Simulation summary

r2SCAN+rVV10 gives Tl₂CuNbS₄ (space group #70) an EFG Vzz (Nb) of -4.83 ×10²¹ V/m², a η of the EFG at Nb of 0.31, a Nb quadrupolar coupling constant CQ (absolute value) of 37.4 MHz, a frequency of the uppermost Nb NQR line of 6.18 MHz, an EFG Vzz (S) of 4.58 ×10²¹ V/m² and a η of the EFG at S of 0.25.

r2SCAN+rVV10 predicts that AgBi₂Se₃Cl (space group #11) has an EFG Vzz (Ag) of -1.91 ×10²¹ V/m², a η of the EFG at Ag of 0.76, an EFG Vzz (Cl) of -5.38 ×10²¹ V/m², a η of the EFG at Cl of 0.47, a Cl quadrupolar coupling constant CQ (absolute value) of 10.6 MHz and a frequency of the uppermost Cl NQR line of 5.50 MHz.

DFT-r2SCAN gives Na₄LiReO₆ (space group #12) an EFG Vzz (Li) of 0.28 ×10²¹ V/m², a η of the EFG at Li of 0.12, a Li quadrupolar coupling constant CQ (absolute value) of 0.273 MHz, a frequency of the uppermost Li NQR line of 0.137 MHz, an EFG Vzz (Re) of -15.3 ×10²¹ V/m² and a η of the EFG at Re of 0.56.

DFT-r2SCAN predicts that YMg2Pt4Al (space group R-3m) has an EFG Vzz (Y) of -1.36 ×10²¹ V/m², a η of the EFG at Y of 0.00, an EFG Vzz (Mg) of 1.31 ×10²¹ V/m², a η of the EFG at Mg of 0.00, a Mg quadrupolar coupling constant CQ (absolute value) of 6.32 MHz and a frequency of the uppermost Mg NQR line of 1.90 MHz.